{"compound": "Ti2Co2IrPtAl2", "space_group": "P-4m2", "method": "r2SCAN meta-GGA", "bulk modulus B0 [GPa]": 199}
{"compound": "Pm2NpN4", "space_group": "Pbam", "method": "r2SCAN meta-GGA", "effective electron mass in the c direction [m_0]": 0.87, "me*[100] [m_0]": 0.91, "effective mass of electrons along the crystallographic b axis [m_0]": 7.8}
{"compound": "LaMg2In3", "space_group": "P63/mmc", "method": "r2SCAN meta-GGA", "La-5d N(EF) per eV per La atom": 0.84, "La-4f N(EF) per eV per La atom": 0.11, "In-5s N(EF) per eV per In atom": 0.090, "In-5p N(EF) per eV per In atom": 0.45}
{"compound": "Zr2AgC", "space_group": "R-3m", "method": "r2SCAN meta-GGA", "ρλ figure of merit along the worst transport axis [×10⁻¹⁶ Ω m²]": 29.5, "degree of transport spin polarisation [%]": -25}
{"compound": "ScNiSi on β-Ga2O3(100)", "method": "r2SCAN meta-GGA", "specific interfacial energy [J/m^2]": -2.06}
{"compound": "WSI4", "space_group": "P-1", "method": "HSE12s", "calculated minimum direct band gap [eV]": 1.228, "median of the optical transition energies [eV]": 2.834}
{"compound": "La2MgFeO6", "space_group": "C2/m", "method": "r2SCAN+U and HSE06", "electronic contribution to the dielectric constant": 5.13, "phonon contribution to the static permittivity": 22.2, "refractive index": 2.26, "birefringence": 0.222, "below-gap reflectance": 0.150, "electronic dipole polarizability [Å³ per formula unit]": 16.5}
{"compound": "Ta5Nb5W2", "space_group": "C2/m", "method": "DFT (PBEsol)", "density of states N(E) averaged over approximately EF ± 0.4 eV [states/eV per atom]": 1.108}
{"compound": "scandium aluminate perovskite", "method": "r2SCAN meta-GGA", "remark": "without LO-TO splitting", "maximum zone-center phonon frequency (no LO-TO splitting) [1/cm]": 728}
{"compound": "cerium oxychloride", "space_group": "P4/nmm", "method": "r2SCAN+U", "Ce 5d PDOS per atom integrated over occupied states": 1.2, "VBM-referenced center of mass of the occupied Ce 5d partial DOS [eV]": -4.69, "Ce 4f PDOS per atom integrated over occupied states": 1.2, "VBM-referenced center of mass of the occupied Ce 4f partial DOS [eV]": -0.48, "O 2p PDOS per atom integrated over occupied states": 4.7, "VBM-referenced center of mass of the occupied O 2p partial DOS [eV]": -3.94}
{"compound": "RaY2Si2O7F2", "space_group": "P-1", "method": "r2SCAN meta-GGA", "average Ra Bader charge [e]": 1.71, "average Y Bader charge [e]": 2.34, "average Si Bader charge [e]": 3.31, "average O Bader charge [e]": -1.62, "average F Bader charge [e]": -0.83}
{"compound": "Ni2CoAl3", "space_group": "P3m1", "method": "HSE06 hybrid DFT", "formation energy [eV/atom]": -0.26}
{"compound": "Zr4SiGe7", "space_group": "Cm", "method": "r2SCAN+SOC", "density of states N(E) averaged over approximately EF ± 0.4 eV [states/eV per atom]": 0.293, "ΔH_mix relative to ZrSi2 (Cmcm) and ZrGe2 (Cmcm) [meV per atom]": 5.942}
{"compound": "Ba2CrN3", "space_group": "Cmcm", "method": "r2SCAN meta-GGA", "formation energy [eV/atom]": -0.95}
{"compound": "Tl6SeI4", "space_group": "P4/mnc", "measured": "band gap 1.86 eV", "method": "r2SCAN-L", "calculated direct gap Eg^dir [eV]": 1.89}
{"compound": "SmZrF7", "space_group": "P21", "method": "r2SCAN meta-GGA", "Pugh's ductility index (B/G)": 1.75, "longitudinal sound velocity vL [km s⁻¹]": 4.62, "sound velocity vT (shear mode) [km s⁻¹]": 2.63, "Debye velocity [km s⁻¹]": 2.92, "Debye temperature [K]": 344, "minimum lattice thermal conductivity [W/mK]": 0.86}
{"compound": "Sn11AsS24", "space_group": "R-3", "method": "r2SCAN+rVV10", "formation energy [eV/atom]": -0.47}
{"compound": "La3ONSe2", "space_group": "C2/m", "system": "absolute temperature 300 K", "method": "r2SCAN meta-GGA", "size of cubic forces relative to harmonic forces in per cent for classical thermal motion": 15, "four-phonon scattering as a percentage of all scattering of heat-carrying phonons": 12, "percent of lattice heat conduction due to interband phonon tunneling": 6}
{"compound": "V2Te3Se", "space_group": "Pm", "method": "r2SCAN+rVV10", "elastic modulus c46 [GPa]": -8.1}
{"compound": "GaN0.979Sb0.021", "space_group": "P63mc", "system": "random alloy", "method": "r2SCAN meta-GGA", "mean atomic volume [A^3/atom]": 11.6}
{"compound": "iron(100) (Im-3m) on lead chlorofluoride (001) (P4/nmm)", "method": "r2SCAN+rVV10", "remark": "this method failed a lab check: work of separation", "work per unit area to separate the interface into two free surfaces [J/m^2]": 0.600}
{"compound": "Na3Nd2AcTe6", "space_group": "C2/m", "method": "r2SCAN+rVV10", "remark": "4f levels left out", "calculated band gap [eV]": 1.60}
{"compound": "lanthanum yttrium oxide (001) (Pnma) on copper(110) (Fm-3m)", "method": "r2SCAN+rVV10", "remark": "an idealized interface; this method failed its lab check", "inverse interfacial capacitance density at fixed ionic positions [m²/F]": -0.4, "clamped-ion EOT penalty [Å]": -0.2}
{"compound": "ErZr3Ru4", "space_group": "Im-3m", "system": "(111) surface", "method": "r2SCAN meta-GGA", "specific surface energy [J/m^2]": 2.42}
{"compound": "TbPtIn", "space_group": "P-62m", "method": "r2SCAN meta-GGA", "asymmetry parameter η of the In EFG tensor": 0.99, "magnitude of the In quadrupole coupling constant [MHz]": 57.6, "max. NQR freq. (In) [MHz]": 8.78}
{"compound": "(001)-oriented Hf2IrN2 surface", "space_group": "I4/mmm", "method": "r2SCAN meta-GGA", "specific surface energy [J/m^2]": 1.62}
{"compound": "C2H8Cl2N4NiS2", "space_group": "Cc", "method": "r2SCAN+rVV10", "Pugh's ductility index (B/G)": 2.32, "longitudinal sound velocity vL [km s⁻¹]": 3.62, "sound velocity vT (shear mode) [km s⁻¹]": 1.89, "Debye velocity [km s⁻¹]": 2.12, "Debye temperature [K]": 273, "minimum lattice thermal conductivity [W/mK]": 0.77}
{"compound": "SrHCl", "space_group": "P4/nmm", "method": "r2SCAN meta-GGA", "mean force-constant self-term for Sr [N/m]": 85, "mean force-constant self-term for H [N/m]": 46, "mean force-constant self-term for Cl [N/m]": 50}
{"compound": "Y5Ga2Sb2", "space_group": "Cmce", "method": "r2SCAN+rVV10", "magnetization M [μB per atom]": 0.11}
{"compound": "AgAu4Zn2Al", "space_group": "R-3m", "method": "r2SCAN meta-GGA", "interband contribution to ε2 at 3 eV": 6.1, "interband contribution to ε2 at 5 eV": 3.6}
{"compound": "HfZrIr2As2", "space_group": "P-4m2", "method": "DFT (PBEsol)", "remark": "doubtful: the gap is so narrow that the bands may be crossed or inverted", "calculated band gap [eV]": 0.04}
{"compound": "PtCoO2", "space_group": "R-3m", "system": "under 10 GPa pressure", "method": "DFT-LDA", "density of states N(E) averaged over approximately EF ± 0.2 eV [states/eV per atom]": 0.153, "average vF [10⁵ m/s]": 6.718}